HSE06 with spin–orbit coupling predicts that holes in PdP2O6 in Pmna (remark: The holes are so heavy that they may hop rather than move in bands, which the calculation assumes) has a thermoelectric power (TEP) at 900 K with doping of 1e+18 per cubic centimetre of 845 μV/K, a thermoelectric power (TEP) at 900 K with doping of 1e+19 per cubic centimetre of 647 μV/K, a thermoelectric power (TEP) at 900 K with doping of 1e+20 per cubic centimetre of 448 μV/K and a thermoelectric power (TEP) at 900 K with doping of 1e+21 per cubic centimetre of 247 μV/K.
HSE06 with spin–orbit coupling predicts that electron transport in Li8Pb3 in R-3m has a thermoelectric power (TEP) at 900 K with doping of 1e+18 per cubic centimetre of 5 μV/K, a thermoelectric power (TEP) at 900 K with doping of 1e+19 per cubic centimetre of 5 μV/K and a thermoelectric power (TEP) at 900 K with doping of 1e+21 per cubic centimetre of 7 μV/K.
r²SCAN with spin–orbit coupling gives holes in WO3 in Im-3 (remark: The undoped crystal's own electrons and holes change the coefficient by 10 μV/K or more up to 10¹⁹ per cm³ at 900 K, and the second set's often at heavier doping and lower temperature too. Those values, of which some even have their sign reversed, hang on the gap, and on giving electrons and holes the same relaxation time. r2SCAN usually makes a gap too narrow. HSE06 gives these bands a gap of 1.89 eV) a thermoelectric power (TEP) at 900 K with doping of 1e+18 per cubic centimetre of -236 μV/K, a thermoelectric power (TEP) at 900 K with doping of 1e+19 per cubic centimetre of 654 μV/K, a thermoelectric power (TEP) at 900 K with doping of 1e+20 per cubic centimetre of 506 μV/K and a thermoelectric power (TEP) at 900 K with doping of 1e+21 per cubic centimetre of 308 μV/K.
HSE06 with spin–orbit coupling gives free holes in LaAsO3 in P2_1/m a thermoelectric power (TEP) at 900 K with doping of 1e+18 per cubic centimetre of 774 μV/K, a thermoelectric power (TEP) at 900 K with doping of 1e+19 per cubic centimetre of 576 μV/K, a thermoelectric power (TEP) at 900 K with doping of 1e+20 per cubic centimetre of 378 μV/K and a thermoelectric power (TEP) at 900 K with doping of 1e+21 per cubic centimetre of 185 μV/K.
HSE06 with spin–orbit coupling predicts that electron transport in lanarkite-type Pb2O(SeO4) has a thermoelectric power (TEP) at 900 K with doping of 1e+18 per cubic centimetre of -613 μV/K, a thermoelectric power (TEP) at 900 K with doping of 1e+19 per cubic centimetre of -415 μV/K, a thermoelectric power (TEP) at 900 K with doping of 1e+20 per cubic centimetre of -223 μV/K and a thermoelectric power (TEP) at 900 K with doping of 1e+21 per cubic centimetre of -73 μV/K.
r²SCAN with spin–orbit coupling predicts that free holes in SrB6 in Pm-3m (remark: The undoped crystal's own electrons and holes change the coefficient by 10 μV/K or more up to 10¹⁹ per cm³ at 300 K, up to 10²⁰ at 600 K and up to 10²⁰ at 900 K, and the second set's often at heavier doping and lower temperature too. Those values hang on the gap, and on giving electrons and holes the same relaxation time. r2SCAN usually makes a gap too narrow. HSE06 gives these bands a gap of 0.41 eV) has a thermoelectric power (TEP) at 900 K with doping of 1e+18 per cubic centimetre of 7 μV/K, a thermoelectric power (TEP) at 900 K with doping of 1e+19 per cubic centimetre of 19 μV/K, a thermoelectric power (TEP) at 900 K with doping of 1e+20 per cubic centimetre of 110 μV/K and a thermoelectric power (TEP) at 900 K with doping of 1e+21 per cubic centimetre of 104 μV/K.
r²SCAN with spin–orbit coupling predicts that electron transport in Ca6Te5Se in C2/m has a thermoelectric power (TEP) at 900 K with doping of 1e+18 per cubic centimetre of -630 μV/K, a thermoelectric power (TEP) at 900 K with doping of 1e+19 per cubic centimetre of -432 μV/K, a thermoelectric power (TEP) at 900 K with doping of 1e+20 per cubic centimetre of -238 μV/K and a thermoelectric power (TEP) at 900 K with doping of 1e+21 per cubic centimetre of -81 μV/K.
r²SCAN with spin–orbit coupling predicts that electron transport in Sr4GaTaO8 in Cmmm has a thermoelectric power (TEP) at 900 K with doping of 1e+18 per cubic centimetre of -730 μV/K, a thermoelectric power (TEP) at 900 K with doping of 1e+19 per cubic centimetre of -532 μV/K, a thermoelectric power (TEP) at 900 K with doping of 1e+20 per cubic centimetre of -337 μV/K and a thermoelectric power (TEP) at 900 K with doping of 1e+21 per cubic centimetre of -161 μV/K.
HSE06 with spin–orbit coupling predicts that holes in HgTeO3 in P-1 has a thermoelectric power (TEP) at 900 K with doping of 1e+18 per cubic centimetre of 758 μV/K, a thermoelectric power (TEP) at 900 K with doping of 1e+19 per cubic centimetre of 560 μV/K, a thermoelectric power (TEP) at 900 K with doping of 1e+20 per cubic centimetre of 363 μV/K and a thermoelectric power (TEP) at 900 K with doping of 1e+21 per cubic centimetre of 177 μV/K.
HSE06 with spin–orbit coupling gives free holes in stannite-type CuZn2InS4 a thermoelectric power (TEP) at 900 K with doping of 1e+18 per cubic centimetre of 753 μV/K, a thermoelectric power (TEP) at 900 K with doping of 1e+19 per cubic centimetre of 555 μV/K, a thermoelectric power (TEP) at 900 K with doping of 1e+20 per cubic centimetre of 359 μV/K and a thermoelectric power (TEP) at 900 K with doping of 1e+21 per cubic centimetre of 176 μV/K.
r²SCAN with spin–orbit coupling gives holes in CuScSb2S5 in Cmc21 (remark: The undoped crystal's own electrons and holes change the coefficient by 10 μV/K or more up to 10¹⁸ per cm³ at 900 K, and the second set's often at heavier doping and lower temperature too. Those values hang on the gap, and on giving electrons and holes the same relaxation time. r2SCAN usually makes a gap too narrow. HSE06 gives these bands a gap of 1.53 eV) a thermoelectric power (TEP) at 900 K with doping of 1e+18 per cubic centimetre of 402 μV/K, a thermoelectric power (TEP) at 900 K with doping of 1e+19 per cubic centimetre of 499 μV/K, a thermoelectric power (TEP) at 900 K with doping of 1e+20 per cubic centimetre of 308 μV/K and a thermoelectric power (TEP) at 900 K with doping of 1e+21 per cubic centimetre of 139 μV/K.
HSE06 with spin–orbit coupling predicts that electron transport in C6H12CaO14P2 in P-1 has a thermoelectric power (TEP) at 900 K with doping of 1e+18 per cubic centimetre of -729 μV/K, a thermoelectric power (TEP) at 900 K with doping of 1e+19 per cubic centimetre of -530 μV/K, a thermoelectric power (TEP) at 900 K with doping of 1e+20 per cubic centimetre of -331 μV/K and a thermoelectric power (TEP) at 900 K with doping of 1e+21 per cubic centimetre of -127 μV/K.
r²SCAN with spin–orbit coupling gives electron transport in SiO2 in Cc a thermoelectric power (TEP) at 900 K with doping of 1e+18 per cubic centimetre of -561 μV/K, a thermoelectric power (TEP) at 900 K with doping of 1e+19 per cubic centimetre of -364 μV/K and a thermoelectric power (TEP) at 900 K with doping of 1e+20 per cubic centimetre of -178 μV/K.
r²SCAN with spin–orbit coupling gives holes in ZnC2S2O6F6 in R-3 a thermoelectric power (TEP) at 900 K with doping of 1e+18 per cubic centimetre of 811 μV/K, a thermoelectric power (TEP) at 900 K with doping of 1e+19 per cubic centimetre of 612 μV/K, a thermoelectric power (TEP) at 900 K with doping of 1e+20 per cubic centimetre of 414 μV/K and a thermoelectric power (TEP) at 900 K with doping of 1e+21 per cubic centimetre of 213 μV/K.
r²SCAN with spin–orbit coupling predicts that holes in In2Te3 in Imm2 (remark: The undoped crystal's own electrons and holes change the coefficient by 10 μV/K or more up to 10¹⁸ per cm³ at 600 K and up to 10¹⁹ at 900 K, and the second set's often at heavier doping and lower temperature too. Those values, of which some even have their sign reversed, hang on the gap, and on giving electrons and holes the same relaxation time. r2SCAN usually makes a gap too narrow. HSE06 gives these bands a gap of 0.86 eV) has a thermoelectric power (TEP) at 900 K with doping of 1e+18 per cubic centimetre of -98 μV/K, a thermoelectric power (TEP) at 900 K with doping of 1e+19 per cubic centimetre of 371 μV/K, a thermoelectric power (TEP) at 900 K with doping of 1e+20 per cubic centimetre of 244 μV/K and a thermoelectric power (TEP) at 900 K with doping of 1e+21 per cubic centimetre of 71 μV/K.
HSE06 with spin–orbit coupling gives free holes in CsMo3S3 in P6_3/m a thermoelectric power (TEP) at 900 K with doping of 1e+18 per cubic centimetre of -2 μV/K, a thermoelectric power (TEP) at 900 K with doping of 1e+19 per cubic centimetre of -2 μV/K and a thermoelectric power (TEP) at 900 K with doping of 1e+20 per cubic centimetre of -5 μV/K.
r²SCAN with spin–orbit coupling predicts that electron transport in BaSnF6 in R-3 has a thermoelectric power (TEP) at 900 K with doping of 1e+18 per cubic centimetre of -582 μV/K, a thermoelectric power (TEP) at 900 K with doping of 1e+19 per cubic centimetre of -384 μV/K, a thermoelectric power (TEP) at 900 K with doping of 1e+20 per cubic centimetre of -196 μV/K and a thermoelectric power (TEP) at 900 K with doping of 1e+21 per cubic centimetre of -60 μV/K.
r²SCAN with spin–orbit coupling gives free holes in Sr3Al2Ge2 in Immm (remark: The undoped crystal's own electrons and holes change the coefficient by 10 μV/K or more up to 10²¹ per cm³ at 300 K, up to 10²¹ at 600 K and up to 10²¹ at 900 K, and the second set's often at heavier doping and lower temperature too. Those values, of which some even have their sign reversed, hang on the overlap, and on giving electrons and holes the same relaxation time. r2SCAN can close a real gap. HSE06 gives these bands no gap) a thermoelectric power (TEP) at 900 K with doping of 1e+18 per cubic centimetre of -8 μV/K, a thermoelectric power (TEP) at 900 K with doping of 1e+19 per cubic centimetre of -8 μV/K, a thermoelectric power (TEP) at 900 K with doping of 1e+20 per cubic centimetre of -9 μV/K and a thermoelectric power (TEP) at 900 K with doping of 1e+21 per cubic centimetre of -13 μV/K.
r²SCAN with spin–orbit coupling predicts that electron transport in DyRh3C in Pm-3m (remark: The undoped crystal's own electrons and holes change the coefficient by 10 μV/K or more up to 10²¹ per cm³ at 300 K, up to 10²¹ at 600 K and up to 10²¹ at 900 K, and the second set's often at heavier doping and lower temperature too. Those values hang on the overlap, and on giving electrons and holes the same relaxation time. r2SCAN can close a real gap. In the DFT code and without spin-orbit coupling, HSE06 gives these bands no gap) has a thermoelectric power (TEP) at 900 K with doping of 1e+18 per cubic centimetre of -7 μV/K, a thermoelectric power (TEP) at 900 K with doping of 1e+19 per cubic centimetre of -7 μV/K, a thermoelectric power (TEP) at 900 K with doping of 1e+20 per cubic centimetre of -10 μV/K and a thermoelectric power (TEP) at 900 K with doping of 1e+21 per cubic centimetre of -27 μV/K.
HSE06 with spin–orbit coupling gives electron transport in RbCdZrF7 in Cmcm a thermoelectric power (TEP) at 900 K with doping of 1e+18 per cubic centimetre of -572 μV/K, a thermoelectric power (TEP) at 900 K with doping of 1e+19 per cubic centimetre of -375 μV/K and a thermoelectric power (TEP) at 900 K with doping of 1e+20 per cubic centimetre of -188 μV/K.
HSE06 with spin–orbit coupling gives free holes in chalcopyrite ZnSiP2 a thermoelectric power (TEP) at 900 K with doping of 1e+18 per cubic centimetre of 698 μV/K, a thermoelectric power (TEP) at 900 K with doping of 1e+19 per cubic centimetre of 500 μV/K, a thermoelectric power (TEP) at 900 K with doping of 1e+20 per cubic centimetre of 308 μV/K and a thermoelectric power (TEP) at 900 K with doping of 1e+21 per cubic centimetre of 140 μV/K.
r²SCAN with spin–orbit coupling gives free holes in hexagonal YSF a thermoelectric power (TEP) at 900 K with doping of 1e+18 per cubic centimetre of 694 μV/K, a thermoelectric power (TEP) at 900 K with doping of 1e+19 per cubic centimetre of 497 μV/K, a thermoelectric power (TEP) at 900 K with doping of 1e+20 per cubic centimetre of 302 μV/K and a thermoelectric power (TEP) at 900 K with doping of 1e+21 per cubic centimetre of 125 μV/K.
HSE06 with spin–orbit coupling predicts that electron transport in CaAg2PdF6 in C2/m (remark: The electrons are so heavy that they may hop rather than move in bands, which the calculation assumes) has a thermoelectric power (TEP) at 900 K with doping of 1e+18 per cubic centimetre of -832 μV/K, a thermoelectric power (TEP) at 900 K with doping of 1e+19 per cubic centimetre of -634 μV/K, a thermoelectric power (TEP) at 900 K with doping of 1e+20 per cubic centimetre of -435 μV/K and a thermoelectric power (TEP) at 900 K with doping of 1e+21 per cubic centimetre of -232 μV/K.
r²SCAN with spin–orbit coupling predicts that free holes in double perovskite Sr2YSbO6 (remark: The holes are so heavy that they may hop rather than move in bands, which the calculation assumes) has a thermoelectric power (TEP) at 900 K with doping of 1e+18 per cubic centimetre of 914 μV/K, a thermoelectric power (TEP) at 900 K with doping of 1e+19 per cubic centimetre of 716 μV/K, a thermoelectric power (TEP) at 900 K with doping of 1e+20 per cubic centimetre of 517 μV/K and a thermoelectric power (TEP) at 900 K with doping of 1e+21 per cubic centimetre of 320 μV/K.
r²SCAN with spin–orbit coupling gives free holes in MgCd2S3 in Cmc2_1 a thermoelectric power (TEP) at 900 K with doping of 1e+18 per cubic centimetre of 770 μV/K, a thermoelectric power (TEP) at 900 K with doping of 1e+19 per cubic centimetre of 572 μV/K, a thermoelectric power (TEP) at 900 K with doping of 1e+20 per cubic centimetre of 375 μV/K and a thermoelectric power (TEP) at 900 K with doping of 1e+21 per cubic centimetre of 185 μV/K.
r²SCAN with spin–orbit coupling gives free holes in Ba3Sc2F12 in P4/mbm (remark: The holes are so heavy that they may hop rather than move in bands, which the calculation assumes) a thermoelectric power (TEP) at 900 K with doping of 1e+18 per cubic centimetre of 854 μV/K, a thermoelectric power (TEP) at 900 K with doping of 1e+19 per cubic centimetre of 656 μV/K, a thermoelectric power (TEP) at 900 K with doping of 1e+20 per cubic centimetre of 458 μV/K and a thermoelectric power (TEP) at 900 K with doping of 1e+21 per cubic centimetre of 262 μV/K.
HSE06 with spin–orbit coupling gives electron transport in Ca2SiB2O7 in P-42_1m a thermoelectric power (TEP) at 900 K with doping of 1e+18 per cubic centimetre of -566 μV/K, a thermoelectric power (TEP) at 900 K with doping of 1e+19 per cubic centimetre of -369 μV/K, a thermoelectric power (TEP) at 900 K with doping of 1e+20 per cubic centimetre of -183 μV/K and a thermoelectric power (TEP) at 900 K with doping of 1e+21 per cubic centimetre of -61 μV/K.
r²SCAN with spin–orbit coupling predicts that electron transport in PbNb3S6 in P6_3/mcm (remark: The undoped crystal's own electrons and holes change the coefficient by 10 μV/K or more up to 10²¹ per cm³ at 300 K, up to 10²¹ at 600 K and up to 10²¹ at 900 K, and the second set's often at heavier doping and lower temperature too. Those values, of which some even have their sign reversed, hang on the overlap, and on giving electrons and holes the same relaxation time. r2SCAN can close a real gap. HSE06 gives these bands no gap) has a thermoelectric power (TEP) at 900 K with doping of 1e+18 per cubic centimetre of 41 μV/K, a thermoelectric power (TEP) at 900 K with doping of 1e+19 per cubic centimetre of 41 μV/K, a thermoelectric power (TEP) at 900 K with doping of 1e+20 per cubic centimetre of 42 μV/K and a thermoelectric power (TEP) at 900 K with doping of 1e+21 per cubic centimetre of 52 μV/K.
HSE06 with spin–orbit coupling predicts that electron transport in C6H8AgN3O2 in P2_1 has a thermoelectric power (TEP) at 900 K with doping of 1e+18 per cubic centimetre of -732 μV/K, a thermoelectric power (TEP) at 900 K with doping of 1e+19 per cubic centimetre of -534 μV/K, a thermoelectric power (TEP) at 900 K with doping of 1e+20 per cubic centimetre of -335 μV/K and a thermoelectric power (TEP) at 900 K with doping of 1e+21 per cubic centimetre of -135 μV/K.
r²SCAN with spin–orbit coupling gives free holes in Mg3V2O8 in R-3m a thermoelectric power (TEP) at 900 K with doping of 1e+18 per cubic centimetre of 854 μV/K, a thermoelectric power (TEP) at 900 K with doping of 1e+19 per cubic centimetre of 656 μV/K, a thermoelectric power (TEP) at 900 K with doping of 1e+20 per cubic centimetre of 458 μV/K and a thermoelectric power (TEP) at 900 K with doping of 1e+21 per cubic centimetre of 259 μV/K.
r²SCAN with spin–orbit coupling gives holes in CaWO4 in I41/a a thermoelectric power (TEP) at 900 K with doping of 1e+18 per cubic centimetre of 850 μV/K, a thermoelectric power (TEP) at 900 K with doping of 1e+19 per cubic centimetre of 651 μV/K, a thermoelectric power (TEP) at 900 K with doping of 1e+20 per cubic centimetre of 453 μV/K and a thermoelectric power (TEP) at 900 K with doping of 1e+21 per cubic centimetre of 256 μV/K.
HSE06 with spin–orbit coupling gives holes in BaWTeO5F2 in P21/c a thermoelectric power (TEP) at 900 K with doping of 1e+18 per cubic centimetre of 719 μV/K, a thermoelectric power (TEP) at 900 K with doping of 1e+19 per cubic centimetre of 520 μV/K, a thermoelectric power (TEP) at 900 K with doping of 1e+20 per cubic centimetre of 322 μV/K and a thermoelectric power (TEP) at 900 K with doping of 1e+21 per cubic centimetre of 126 μV/K.